compound & space group & theory & result \\
\hline
SrCa2Mg & P4mm & r2SCAN & elastic tensor component C11 30.6 GPa; elastic tensor component C12 9.9 GPa; elastic tensor component C13 16.9 GPa; elastic tensor component C33 22.3 GPa; elastic tensor component C44 17.5 GPa; elastic tensor component C66 15.1 GPa \\
C10H14N2O2S & P-1 & r2SCAN+rVV10 & elastic tensor component C24 0.2 GPa; elastic tensor component C25 -1.8 GPa; elastic tensor component C26 -2.1 GPa; elastic tensor component C34 -2.6 GPa; elastic tensor component C35 0.1 GPa; elastic tensor component C36 0.7 GPa \\
As3 H2 Mg3 Na1 O12 & #15 & r2SCAN & elastic tensor component C11 163 GPa; elastic tensor component C12 44.7 GPa; elastic tensor component C13 65.6 GPa; elastic tensor component C22 190 GPa; elastic tensor component C23 64.6 GPa; elastic tensor component C33 190 GPa \\
Zr6MoTe2 & P-62m & r2SCAN & elastic tensor component C11 171 GPa; elastic tensor component C12 80.2 GPa; elastic tensor component C13 86.4 GPa; elastic tensor component C33 170 GPa; elastic tensor component C44 65.5 GPa \\
silver manganese gallium sulfide Ag2MnGaS4 & #82 & r2SCAN & elastic tensor component C11 76.6 GPa; elastic tensor component C12 63.2 GPa; elastic tensor component C13 58.5 GPa; elastic tensor component C33 75.7 GPa; elastic tensor component C44 18.6 GPa; elastic tensor component C66 23.3 GPa \\
Ta4Ru5Rh intermetallic & #12 & r2SCAN & elastic tensor component C11 416 GPa; elastic tensor component C12 216 GPa; elastic tensor component C13 186 GPa; elastic tensor component C22 408 GPa; elastic tensor component C23 209 GPa; elastic tensor component C33 435 GPa \\
ordered SiTe0.5Se1.5 & #8 & r2SCAN+rVV10 & elastic tensor component C46 3.2 GPa \\
lithium holmium antimonide Li3HoSb2 & #164 & r2SCAN & elastic tensor component C11 105 GPa; elastic tensor component C12 20.0 GPa; elastic tensor component C13 20.6 GPa; elastic tensor component C33 94.5 GPa; elastic tensor component C44 38.3 GPa; elastic tensor component C14 -16.3 GPa \\
Sc2Pd9Cu & P4/mmm & r2SCAN & elastic tensor component C11 198 GPa; elastic tensor component C12 146 GPa; elastic tensor component C13 145 GPa; elastic tensor component C33 204 GPa; elastic tensor component C44 81.8 GPa; elastic tensor component C66 81.8 GPa \\
Zr2Zn2Sn intermetallic & #65 & r2SCAN & elastic tensor component C44 45.5 GPa; elastic tensor component C55 81.7 GPa; elastic tensor component C66 85.3 GPa \\
alpha-Be3N2 & - & r2SCAN & elastic tensor component C11 471 GPa; elastic tensor component C12 105 GPa; elastic tensor component C44 213 GPa \\
barium gallium antimonide Ba7Ga4Sb9 & #59 & r2SCAN+rVV10 & elastic tensor component C11 71.7 GPa; elastic tensor component C12 30.5 GPa; elastic tensor component C13 23.7 GPa; elastic tensor component C22 47.7 GPa; elastic tensor component C23 12.2 GPa; elastic tensor component C33 71.1 GPa \\
potassium iron chloride KFeCl4 & #52 & r2SCAN+U+rVV10 & elastic tensor component C44 3.2 GPa; elastic tensor component C55 4.8 GPa; elastic tensor component C66 11.4 GPa \\
C5H7N9 & #7 & r2SCAN+rVV10 & elastic tensor component C11 30.7 GPa; elastic tensor component C12 18.3 GPa; elastic tensor component C13 21.1 GPa; elastic tensor component C22 31.3 GPa; elastic tensor component C23 16.4 GPa; elastic tensor component C33 24.5 GPa \\
Ag3Ga4 intermetallic & #2 & r2SCAN & elastic tensor component C11 120 GPa; elastic tensor component C12 56.2 GPa; elastic tensor component C13 61.0 GPa; elastic tensor component C22 139 GPa; elastic tensor component C23 62.2 GPa; elastic tensor component C33 93.6 GPa \\
S28 Si4 Sn1 Y12 & #1 & r2SCAN & elastic tensor component C45 -1.7 GPa; elastic tensor component C46 0.0 GPa; elastic tensor component C56 2.7 GPa \\
thorium vanadium boride ThVB4 & #65 & r2SCAN & elastic tensor component C44 212 GPa; elastic tensor component C55 219 GPa; elastic tensor component C66 224 GPa \\
ZrMn5Al7 intermetallic & #8 & r2SCAN & elastic tensor component C46 -4.7 GPa \\
CaCoSn intermetallic & #129 & r2SCAN+rVV10 & elastic tensor component C11 125 GPa; elastic tensor component C12 15.0 GPa; elastic tensor component C13 29.0 GPa; elastic tensor component C33 100 GPa; elastic tensor component C44 22.9 GPa; elastic tensor component C66 37.0 GPa \\
Cr1 Nd1 O1 Se2 & #12 & r2SCAN & elastic tensor component C11 168 GPa; elastic tensor component C12 69.8 GPa; elastic tensor component C13 56.0 GPa; elastic tensor component C22 175 GPa; elastic tensor component C23 64.1 GPa; elastic tensor component C33 181 GPa \\
gold aluminum telluride Au2AlTe3 & #9 & r2SCAN+rVV10 & elastic tensor component C11 82.7 GPa; elastic tensor component C12 49.3 GPa; elastic tensor component C13 46.6 GPa; elastic tensor component C22 86.9 GPa; elastic tensor component C23 46.7 GPa; elastic tensor component C33 85.4 GPa \\
thorium boride ThB12 & #225 & r2SCAN & elastic tensor component C11 483 GPa; elastic tensor component C12 110 GPa; elastic tensor component C44 245 GPa \\
HfTaGa intermetallic & #46 & r2SCAN & elastic tensor component C44 98.8 GPa; elastic tensor component C55 132 GPa; elastic tensor component C66 124 GPa \\
YNiCu2 & Cmcm & r2SCAN & elastic tensor component C44 28.0 GPa; elastic tensor component C55 57.1 GPa; elastic tensor component C66 35.9 GPa \\